## TiZrCuSe$_{4}$ in Imma
r²SCAN + SOC results
Zr orbital magnetic moment (spin quantization axis along b): -0.002 Bohr magnetons
Ti orbital magnetic moment (spin quantization axis along b): -0.014 Bohr magnetons

## Pt6ZnGa8 in R-3
DFT-r2SCAN results
CIELAB lightness L*: 75
redness (a*): -4
b* value: -3
C* (CIELAB color): 5

## CoPSe in P21/c
DFT-HSE06 results
min. P–1NN distance: 2.213 Å
longest center-to-vertex distance in the P coordination polyhedron: 2.306 Å

## IrAgF$_{5}$ in C2/c
DFT-r2SCAN results
maximum spin moment within an atomic sphere: 0.47 Bohr magnetons
ΔE (lowest non-altermagnetic order minus lowest altermagnetic order): -0.5 meV per magnetic atom

## RuCeAsO in P4/nmm
DFT-r2SCAN results
average DOS within approximately ±0.2 eV of the Fermi level: 0.596 states/eV per atom
spin polarization near E$_{F}$: 63.25 %
maximum local spin moment: 0.770 Bohr magnetons

## amorphous Si$_{20.2}$Al$_{12.9}$Hf$_{7.3}$O$_{29.8}$N$_{29.8}$
r²SCAN+rVV10 results
remark: a learned potential made the glass
Cahill-Watson-Pohl minimum thermal conductivity at T = 300 K: 1.2 W m⁻¹ K⁻¹
high-temperature minimum thermal conductivity (Cahill model): 1.5 W m⁻¹ K⁻¹
longitudinal sound velocity: 6.86 km s⁻¹
transverse sound velocity v$_{t}$: 3.80 km s⁻¹

## AuKSe$_{2}$ in P4/mbm
r²SCAN + SOC results
remark: The undoped crystal's own electrons and holes change the coefficient by 10 μV/K or more up to 10¹⁹ per cm³ at 900 K, and the second set's often at heavier doping and lower temperature too. Those values, of which some even have their sign reversed, hang on the gap, and on giving electrons and holes the same relaxation time. r2SCAN usually makes a gap too narrow. HSE06 gives these bands a gap of 1.60 eV
σ/τ at zero doping and T = 600 K: 0.0014 ×10¹⁸ per Ω m s
σ/τ at zero doping and T = 900 K: 0.059 ×10¹⁸ per Ω m s

## MgCu4Sn-type Ni$_{4}$MgY
DFT-r2SCAN results
vibrational Helmholtz energy A$_{vib}$ at 50 K: 35 meV per atom
vibrational Helmholtz energy A$_{vib}$ at 100 K: 32 meV per atom
vibrational Helmholtz energy A$_{vib}$ at 200 K: 17 meV per atom
vibrational Helmholtz energy A$_{vib}$ at 298 K: -9 meV per atom
vibrational Helmholtz energy A$_{vib}$ at 600 K: -131 meV per atom
vibrational Helmholtz energy A$_{vib}$ at 1000 K: -352 meV per atom

## cubic LaSe(100) on chalcopyrite MgGeAs$_{2}$(001)
r²SCAN+rVV10 results
remark: this method failed a lab check: work of separation
ideal work of separation: 1.44 J/m2

## BN in F-43m, Co substituting for B, 12.5% Co
DD-RSH-CAM results
remark: doubtful
calculated largest E$_{g}$ near the Fermi energy: 2.682 eV
experimental value: undoped BN (cubic, F-43m): band gap 6.4 eV

## Na3Ca2PuO6 in C2/m
DFT-r2SCAN results
VB1–VB2 splitting in the spin channel of the VBM: 0.00 eV

## Sc3IrAg2 in Cmmm, (010) surface, ending in Sc2IrAg over Sc2Ag2
DFT-r2SCAN results
Δz of surface Ir (positive away from the slab center): -0.27 Å
Δz of surface Ag (positive away from the slab center): -0.14 Å
Δz of surface Sc (positive away from the slab center): 0.04 Å

## Hf2TiIn in P4/mmm
DFT-r2SCAN results
CIELAB lightness L*: 75
redness (a*): 5
b* value: -1
C* (CIELAB color): 5

## Sr$_{3}$BO$_{3}$As in P6$_{3}$/mmc
DFT-r2SCAN results
ΔE$_{f}$: -2.61 eV per atom

## MnAc$_{2}$RaS$_{5}$ in I4/mcm
r²SCAN+rVV10 results
V$_{zz}$ at the Ra nucleus: -8.08 ×10²¹ V/m²
radium electric field gradient (EFG) asymmetry parameter: 0.00
V$_{zz}$ at the Mn nucleus: -3.29 ×10²¹ V/m²
manganese electric field gradient (EFG) asymmetry parameter: 0.00
Mn quadrupolar coupling constant C$_{Q}$ (absolute value): 26.3 MHz
maximum manganese nuclear quadrupole resonance (NQR) frequency: 7.88 MHz

## MoSeTe/BiClTe van der Waals heterostructure
r²SCAN+rVV10 results
interlayer adhesion energy: 13.98 meV/Å²
d$_{int}$: 3.829 Å

## V$_{2}$CrNaO$_{7}$ in C2
r²SCAN+U shifted to the HSE06 gap results
optical absorption edge at 1 μm⁻¹ (direct transitions only): 3.66 eV
calculated offset of the absorption onset above the band gap: 0.13 eV
optical absorption edge at 10 μm⁻¹ (direct transitions only): 3.91 eV
α$_{dir}$(589 nm): 0.00 per μm
photovoltaic efficiency limit of a 0.5 μm film from direct optical transitions: 0.8 %

## Y$_{6}$GeSe$_{2}$S$_{3}$ in C2/m
DFT-r2SCAN results
per-atom electron population of the occupied Y(4d) states: 2.1
per-atom electron population of the occupied Ge(4s) states: 1.3
band center ε_4s − E$_{F}$ of occupied Ge states: -8.82 eV
per-atom electron population of the occupied Ge(4p) states: 3.2
band center ε_4p − E$_{F}$ of occupied Ge states: -2.22 eV
per-atom electron population of the occupied Se(4p) states: 4.6

## Cr$_{2}$GaKO$_{8}$ in C2/m
DFT-r2SCAN results
G: 21.7 GPa
E: 53.7 GPa
negative ratio of transverse to axial strain: 0.24
density: 3.19 g/cc
B: 26.8 GPa
universal anisotropy: 1.8

## Nb$_{2}$Ti$_{2}$PbBa$_{2}$TlO$_{12}$ (110) in P$\bar{4}$m2
DFT-r2SCAN results
specific surface energy: 0.93 J/m2

## C16H14CaN2O4 in C2/c
r²SCAN+rVV10 shifted to the HSE06 gap results
refractive index at 589 nm for light polarized at 16° to a: 1.58
refractive index n$_{b}$ at 589 nm: 1.91
refractive index (589 nm, 30° from c): 2.15

## C$_{6}$H$_{12}$O$_{14}$P$_{2}$Zn in P$\bar{1}$, conduction electrons
HSE06 + SOC results
thermoelectric power at 300 K and a carrier density of 1e+18 cm⁻³: -688 μV K⁻¹
thermoelectric power at 300 K and a carrier density of 1e+19 cm⁻³: -490 μV K⁻¹
thermoelectric power at 300 K and a carrier density of 1e+20 cm⁻³: -290 μV K⁻¹
thermoelectric power at 300 K and a carrier density of 1e+21 cm⁻³: -88 μV K⁻¹

## Al$_{2}$Y$_{2}$La in P4/mbm
DFT-r2SCAN results
bulk modulus K: 53 GPa

## I41md NbP(001) on I-4 Cu2ZnSnS4(001)
r²SCAN+rVV10 results
shortest distance across the interface: 2.40 Å

## EuLi$_{2}$GeS$_{4}$ in I$\bar{4}$2m
DFT (LDA) results
remark: in its own antiferromagnetic order
net spin moment: 0.00 μB/atom

## Mg2PN3 in Cmc21, +1% uniaxial strain along [001], other dimensions held
DFT-PBEsol results
lowest optical-branch frequency at the BZ center (negative for an imaginary mode): 226.4 cm⁻¹
one-third of the trace of the high-frequency dielectric tensor: 4.309
n$_{∞}$ (orientational average): 2.076

## AgAuF$_{6}$ in P312
SevenNet-0 (machine-learned potential) results
elastic constant C$_{44}$: 9.56 GPa
Poisson's ratio (Voigt–Reuss–Hill average): 0.380
v$_{L}$ (polycrystal): 2.562 km s⁻¹
polycrystalline transverse sound velocity: 1.129 km s⁻¹
θ$_{D}$ from elastic constants: 153.6 K

## Ba2CoSbO6 in I4/mmm
r²SCAN+U results
V$_{zz}$ at the Ba nucleus: -2.09 ×10²¹ V/m²
barium electric field gradient (EFG) asymmetry parameter: 0.00
Ba quadrupolar coupling constant C$_{Q}$ (absolute value): 11.9 MHz
maximum barium nuclear quadrupole resonance (NQR) frequency: 5.97 MHz
V$_{zz}$ at the Co nucleus: 9.06 ×10²¹ V/m²
cobalt electric field gradient (EFG) asymmetry parameter: 0.00

## ZrTi2N3 in P-3m1, Mn substituting for Ti (site 1 of 2), 25% Mn
DFT-HSE06 results
total magnetization of the cell: 1.166 Bohr magnetons
maximum local spin moment: 1.179 Bohr magnetons

## Ba$_{3}$Si$_{6}$O$_{9}$N$_{4}$ in P3, absolute temperature 600 K
DFT-r2SCAN results
lattice contribution to the thermal conductivity parallel to a: 2.4 W m⁻¹ K⁻¹
b-direction phonon thermal conductivity k$_{ph}$: 2.4 W m⁻¹ K⁻¹
κ$_{L}$ along c: 1.5 W m⁻¹ K⁻¹

## Ga$_{3}$PdScY$_{2}$Ge$_{2}$ in Amm2
DFT-r2SCAN results
per-atom electron population of the occupied Ga(4s) states: 1.1
band center ε_4s − E$_{F}$ of occupied Ga states: -6.96 eV
per-atom electron population of the occupied Ga(4p) states: 2.2
band center ε_4p − E$_{F}$ of occupied Ga states: -3.70 eV
per-atom electron population of the occupied Ge(4s) states: 1.3
band center ε_4s − E$_{F}$ of occupied Ge states: -9.14 eV

## FeAg$_{2}$GeS$_{4}$ in I$\bar{4}$
DFT-r2SCAN results
m$_{h}$* (ab plane): 3.2 m0
m*$_{h}$,∥c: 2.4 m0